formula & symmetry & case & functional & remark & result \\
\hline
cubic boron arsenide & - & $\mathrm{V_{As}}$–$\mathrm{H_{i}}$ complex & HSE06 & v_As–H_i can rearrange into a lower defect; shallow levels aren't counted & highest stable charge state q$_{max}$ 1 e \\
ScHf$_4$N$_5$ (scandium hafnium nitride) & I4/m, #87 & - & r2SCAN & - & percentage change in lattice constant a for a volume change of 1% 0.34; percentage change in lattice constant c for a volume change of 1% 0.33 \\
C$_{10}$H$_2$Cl$_4$F$_3$NO$_2$ & P$\bar{1}$, #2 & - & r²SCAN+rVV10 & - & CBM effective mass 20.00 m_e \\
TlGe3TaO9 & P-6c2 & - & r2SCAN & - & highest LO frequency of the IR-active modes 930 1/cm \\
Hf$_3$GeO$_8$ & P$\bar{4}$3m, #215 & point defect $\mathrm{Hf_{i}}$ & r²SCAN with HSE06 band edges & - & (4+/3+) level relative to the valence band maximum 3.07 eV; (4+/3+) level's depth below the conduction band minimum 3.04 eV; (3+/2+) level relative to the valence band maximum 3.43 eV; (3+/2+) level's depth below the conduction band minimum 2.67 eV \\
Sr2Pd4CuAs3 & P-4m2 & - & r2SCAN & - & mean Bader atomic volume of strontium 18.0 Å^3; mean Bader atomic volume of palladium 20.1 Å^3; mean Bader atomic volume of copper 14.9 Å^3; mean Bader atomic volume of arsenic 20.9 Å^3 \\
intermetallic Hf$_4$Fe$_2$Sn$_5$ & P2/m, #10 & - & r2SCAN & - & elastic stiffness C11 169 GPa; elastic stiffness C12 64.3 GPa; elastic stiffness C13 64.0 GPa; elastic stiffness C22 158 GPa; elastic stiffness C23 77.1 GPa; elastic stiffness C33 166 GPa \\
Nb$_4$InGaC$_2$ (niobium indium gallium carbide) & P$\bar{6}$m2, #187 & - & MACE-MPA-0 (machine-learned potential) & - & c$_{44}$ 86.40 GPa; Hill-averaged Poisson ratio 0.287; v$_L$ (polycrystal) 5.881 km s⁻¹; shear sound speed (polycrystalline) 3.213 km s⁻¹; Debye temperature Θ$_D$ from the average sound velocity 427.7 K \\
In$_3$Al$_2$N$_2$P$_3$ & R3m, #160 & (11$\bar{2}$0) face, 3.8 Å thick film & HSE12 & - & conduction band minimum below the vacuum level 3.30 eV \\
CaMn$_2$C$_2$ (calcium manganese carbide) & Fddd, #70 & - & r²SCAN+SOC & - & magnetocrystalline anisotropy K 0.22 MJ/m³; magnetic anisotropy energy (MAE) 0.043 meV per magnetic atom \\
TiMnGe (titanium manganese germanide) & P$\bar{6}$2m, #189 & - & r2SCAN & - & absorption cross section per unit volume of a small sphere in water from 400 to 700 nm 14 μm²/μm³; absorption cross section per unit volume of a small sphere in water from 700 to 1350 nm 4.5 μm²/μm³ \\
AlB$_{12}$C$_2$ & Cm, #8 & - & HSE06 & - & calculated smallest direct band-gap energy E$_g$,dir 1.07 eV \\
GeAs$_4$Se$_8$ & F$\bar{4}$3m, #216 & (311) face & r²SCAN+rVV10 & - & surface energy 0.30 J m-2 \\
HgSnAs$_2$ (mercury tin arsenide) & I$\bar{4}$2d, #122 & - & r²SCAN+rVV10 & - & K$_0$ 58 GPa \\
SrSiF6 & Fm-3m & - & r2SCAN & - & density-of-states mass of conduction electrons 0.63 m_e; effective density of states at the conduction band edge at 300 K 1.3e+19 cm⁻³; energy of the next conduction band above the lowest one 2.36 eV; effective mass (holes) 9.4 m_e; density of states effective mass of holes 29 m_e; VB effective density of states at 300 K 4e+21 cm⁻³ \\
Ca2AgBiS4 & Fmm2 & - & HSE06 & - & calculated energy gap 1.31 eV \\
YBiSe$_3$ (yttrium bismuth selenide) & P2$_1$/m, #11 & temperature: 600 K & r²SCAN+rVV10 & - & median group velocity of heat-carrying phonons along the direction of lowest thermal conductivity 0.94 km s⁻¹; median τ$_{ph}$ (heat carriers, lowest-κ direction) 20 ps \\
C12H15N5O3 & P-1 & - & r²SCAN+rVV10 & - & formation energy relative to the convex hull 178 meV atom⁻¹; cohesive energy 4.82 eV per atom; density ρ 1.49 g/cm3 \\
Na6Si2S7 & C2/c & - & r2SCAN & - & cell volume per atom 22.3 Å³/atom \\
TlFeOsO$_6$ (thallium iron osmium oxide) & P312, #149 & - & r²SCAN+U & - & λ$_{dip}$ (reflectance) 480 nm; reflectivity at the dip 24 % \\
intermetallic MgSc$_3$In$_2$ & P$\bar{3}$m1, #164 & (10$\bar{1}$0) face, 12.9 Å thick film & LDA & - & electron work function 3.74 eV \\
SnGe$_8$Pb$_3$ & Pmm2, #25 & - & vdW-DF-cx & - & N(E) within ~0.4 eV of E$_F$ 0.176 states/eV per atom \\
YScN$_2$ (yttrium scandium nitride) & P4/mmm, #123 & - & r²SCAN+SOC & The undoped crystal's own electrons and holes change the coefficient by 10 μV/K or more up to 10¹⁹ per cm³ at 600 K and up to 10¹⁹ at 900 K, and the second set's often at heavier doping and lower temperature too. Those values, of which some even have their sign reversed, hang on the gap, and on giving electrons and holes the same relaxation time. r2SCAN usually makes a gap too narrow. HSE06 gives these bands a gap of 0.97 eV & S$_{undoped}$(300 K) -304 uV/K; S$_{undoped}$(600 K) -166 uV/K; S$_{undoped}$(900 K) -115 uV/K \\
NiPdGe2 & Pmc21 & - & r2SCAN & - & absolute value of the nuclear quadrupole coupling constant of palladium 46.6 MHz; position of the highest-frequency peak in the palladium NQR spectrum 12.9 MHz \\